{"formula": "SnPt2O6", "sg": "C2/m", "xc": "HSE06+D3", "unit-cell volume (18 atoms) [Å³]": 221.2}
{"formula": "NbRuMo2", "sg": "P4/mmm", "xc": "r²SCAN", "unit-cell volume (Z = 1) [Å³]": 62.56}
{"formula": "ZrW8Al", "sg": "R3m, rhombohedral", "xc": "GGA-PBE", "unit-cell volume (hexagonal axes) [Å³]": 495.6, "number of formula units Z": 3}
{"formula": "HgZn4S4Se", "sg": "Imm2, orthorhombic", "xc": "r²SCAN", "unit-cell volume [Å³]": 427.3, "number of atoms in the cell": 20, "volume per atom [Å³]": 21.37}
{"formula": "Mn4InGeC2", "sg": "P-6m2, hexagonal", "xc": "r²SCAN", "unit-cell volume [Å³]": 97.04, "number of formula units Z": 1}
{"formula": "Mg3Zn5S6Te2", "sg": "P3m1, trigonal", "xc": "GGA-PBEsol", "unit-cell volume (16 atoms) [Å³]": 361.6}
{"formula": "OsSn", "sg": "P2_13, cubic", "xc": "r²SCAN", "unit-cell volume (8 atoms) [Å³]": 139.2, "volume per atom [Å³]": 17.40}
{"formula": "Sc2PdIn", "sg": "P4/mmm, tetragonal", "xc": "r²SCAN", "unit-cell volume (4 atoms) [Å³]": 80.80, "volume per atom [Å³]": 20.20}
{"formula": "MoCu6", "sg": "P-1", "xc": "r²SCAN", "unit-cell volume [Å³]": 934.8, "number of formula units Z": 11}
{"formula": "Fr5Zr2Br2F11", "sg": "C2/m, monoclinic", "xc": "r²SCAN", "unit-cell volume [Å³]": 1140, "number of atoms in the cell": 40}
{"formula": "Mg2S2Cl3", "sg": "C2, monoclinic", "xc": "r²SCAN", "unit-cell volume [Å³]": 723.5, "number of atoms in the cell": 28, "volume per atom [Å³]": 25.84}
{"formula": "SrAlGeF", "sg": "P4/nmm, tetragonal", "xc": "r²SCAN", "unit-cell volume (Z = 2) [Å³]": 158.5}
{"formula": "SrLaSi4", "sg": "I-4m2, tetragonal", "xc": "r²SCAN", "unit-cell volume (Z = 2) [Å³]": 268.6, "volume per atom [Å³]": 22.38}
{"formula": "WCo3Al2", "sg": "P4/mmm, tetragonal", "xc": "r²SCAN", "unit-cell volume (Z = 1) [Å³]": 70.36}
{"formula": "RbCuBr3", "sg": "I4/mmm, tetragonal", "xc": "r²SCAN+U+rVV10", "unit-cell volume (Z = 4) [Å³]": 560.2}
{"formula": "CoRh2Pt", "sg": "I-4m2, tetragonal", "xc": "LDA", "unit-cell volume (8 atoms) [Å³]": 103.4}